{"formula": "cinnabar-type CdTe", "sg": "P3121", "case": "Ca substituting for Cd, 8.33% Ca", "xc": "r2SCAN0", "calculated largest eigenvalue gap in the neighborhood of the Fermi level [eV]": 2.011, "calculated energy of the lowest unoccupied state relative to the highest occupied state [eV]": 2.011, "lab value": "undoped CdTe (zincblende, F-43m): band gap 1.56 eV (300 K)"}
{"formula": "Y4HfZrO10", "sg": "P-1", "case": "Cl substituting for O (site 4 of 5), 1 in 20", "xc": "HSE06", "calculated largest eigenvalue gap in the neighborhood of the Fermi level [eV]": 5.391, "calculated energy of the lowest unoccupied state relative to the highest occupied state [eV]": 0.000}
{"formula": "Ga₄Al₄NP₇", "sg": "Cm, no. 8", "xc": "HISS", "calculated largest eigenvalue gap in the neighborhood of the Fermi level [eV]": 1.404, "calculated energy of the lowest unoccupied state relative to the highest occupied state [eV]": 1.404}
{"formula": "PbB4O7", "sg": "Pmn21", "case": "In substituting for Pb, 1 in 4", "xc": "r2SCAN50", "remark": "doubtful", "calculated largest eigenvalue gap in the neighborhood of the Fermi level [eV]": 4.561}